orthorhombic Y3InTe2 (space group Immm, #71), temperature: 300, mass of: Te, mass: 16.0 / Boltzmann equation in the hybrid HSE06, with Te's mass set to 16 / mean relative phonon linewidth at 300 K (BTE, HSE06, one element's mass changed) 0.55 % / proportion of lattice thermal conductivity due to interband phonon tunnelling at 300 K (Boltzmann transport, HSE06, modified mass for one element) 0.75 % / relative contribution of four-phonon processes to the scattering of heat-carrying modes at 300 K, from the HSE06 Boltzmann transport equation with the atomic mass of one element modified 16.1 % / Λ_50% of κ_L accumulation (300 K, BTE, HSE06, one element's mass changed) 49.3 nm